TbBiV2O8 (space group #119); HSE06 (remark: 4f moments left out); total magnetic moment: 0.00 μB per formula unit
Fe3Pt2Ni3 (space group #47); PBE; magnetic moment per formula unit: 11.47 μB
Cs2MnI6 (space group Fm-3m); r2SCAN+U+rVV10; magnetic moment: 3.1 μB/formula unit
USbS (space group #129); PBEsol; total magnetic moment: 2.53 μB/formula unit
Mn2Ir2Co2GaSi (space group #115); PBEsol; net magnetic moment: 9.01 μB/formula unit
SrCu2As2 (space group #139); r2SCAN; magnetic moment per formula unit: 0.00 μB
GdMg5Cu2 (space group #71); PBE; magnetic moment per formula unit: 0.00 μB
YCrMoN4 (space group #2); r2SCAN; total magnetic moment: 0.00 μB/formula unit
K3ReClF6 (space group #127); r2SCAN; total magnetic moment: 3.00 μB/formula unit
Sc3CoCu2 (space group #123); WC; net magnetic moment: 0.25 μB/formula unit
Nd2Co3Al9 (space group Cmcm); r2SCAN (remark: 4f moments left out); magnetic moment: 0.00 μB/formula unit
rock-salt cadmium sulphide; HSE06+D3; total magnetic moment: 0.00 μB per formula unit